Simulation summary

- Fe2CoB (space group Pnma): r2SCAN meta-GGA cell volume V (Z = 4) 155.8 Å³, volume per atom 9.740 Å³
- aragonite calcium carbonate: r2SCAN meta-GGA conventional cell volume (Z = 4) 224.2 Å³
- BiSF (space group P3m1): MACE-MPA-0+D3(BJ) (machine-learned potential) unit-cell volume (3 atoms) 63.18 Å³
- CsPr₂LuI₂O₁₂ (space group P3̄): r2SCAN0 unit cell volume (Z = 1) 293.0 Å³
- Ag₂SnSiTe₄ (space group C2): PET-MAD-S 1.6 (machine-learned potential) unit cell volume 541.9 Å³, number of formula units Z 2
- TlTa₃O₆(SeO₃)₂ (space group P3̄m1): r2SCAN meta-GGA unit-cell volume 271.6 Å³, number of atoms in the cell 18
- LaScSb (lanthanum scandium antimonide) (space group I4/mmm): r2SCAN+rVV10 volume of the conventional unit cell 343.7 Å³, number of formula units Z 4, volume per atom 28.64 Å³
- beta-gold monoselenide: DFT (PBEsol) unit cell volume (Z = 4) 177.3 Å³
- Y-Pt-Zn-Ga compound Y₂Pt₄ZnGa₃ (space group P4̄m2): DFT-LDA cell volume V 174.6 Å³, number of atoms in the cell 10
- Zr2SSe2Te (space group P3m1): rVV10 cell volume (6 atoms) 161.6 Å³, volume per atom 26.94 Å³
- Cu2TiSeTe2 (space group Cmc21): MACE-MPA-0 (machine-learned potential) volume of the conventional unit cell 518.4 Å³, number of atoms in the cell 24
- TlSe-type thallium monosulfide: MACE-MPA-0 (machine-learned potential) conventional cell volume 450.3 Å³, number of formula units Z 8
- PbAs₂O₆ (space group P3̄1m): DFT (PBEsol) volume of the conventional unit cell (9 atoms) 115.1 Å³
- LaPtP (lanthanum platinum phosphide) (space group I4₁md): DFT (PBEsol) unit cell volume 247.1 Å³, number of atoms in the cell 12
- MgZn3Cd6S2Te8 (space group P1): DFT (PBEsol) cell volume 598.9 Å³, number of atoms in the cell 20
- 3C-carborundum (space group F4̄3m): PBE+D3(BJ) cell volume (Z = 4) 81.96 Å³, volume per atom 10.24 Å³